DFT results

| Crystal | Space group | Case | Functional | Remark | Defect formation energy of the +3 charge state for E_F at the valence band edge [eV] | Defect formation energy of the +1 charge state for E_F at the valence band edge [eV] | Defect formation energy of the 0 charge state for E_F at the valence band edge [eV] | Defect formation energy of the -1 charge state for E_F at the valence band edge [eV] |
|---|---|---|---|---|---|---|---|---|
| Sr2VN3 | C2/c | point defect N_i, growth conditions giving the lowest defect formation energy | r2SCAN with HSE06 band edges | further charges may be stable | 0.74 | 1.10 | 2.01 | 3.98 |